DFT results

* O3SrTa (Pm-3m), constrained to the SrVO3 lattice: r²SCAN average nearest-neighbor distance 2.073 Å, mean distance d_avg of the 6 nearest atoms from the Ta site 1.914 Å
* Ir3PdGa4 (P4/mmm): r²SCAN principal EFG component Vzz at the Ga site -2.06 ×10²¹ V/m², Ga quadrupolar asymmetry parameter ηQ 0.60, magnitude of e²qQ/h at the Ga site 8.52 MHz, highest nuclear quadrupole resonance frequency of gallium 4.50 MHz
* H2Te (P21/m): r²SCAN+rVV10 imaginary part of the interband dielectric function at 0.5 eV 19, imaginary part of the interband dielectric function at 0.75 eV 13, imaginary part of the interband dielectric function at 1 eV 3.8, imaginary part of the interband dielectric function at 1.25 eV 1.8, imaginary part of the interband dielectric function at 1.5 eV 1.0, imaginary part of the interband dielectric function at 2 eV 0.50
* bilayer with Bi2Te2Se on top of WSi2N4: r²SCAN+rVV10 binding energy between the layers 16.19 meV Å⁻², vdW gap width 3.529 Å, interface dipole barrier 0.146 eV
* YNiZnSi2 (I-4m2): r²SCAN g(EF) 0.22 per eV per atom
* MnSi2 (P6_422), constrained to the VSi2 lattice: GGA-PBEsol net magnetic moment μ 0.33 Bohr magnetons per atom
* Gd2SnO4 (C2/c): r²SCAN+rVV10 E_f -3.12 eV/atom
* SrCuAs(10-10) [P6_3/mmc] on MnO2(100) [P4_2/mnm]: r²SCAN+rVV10 with HSE06 band edges valence band offset Ev(SrCuAs) − Ev(MnO2) 1.52 eV, conduction band offset Ec(SrCuAs) − Ec(MnO2) 0.27 eV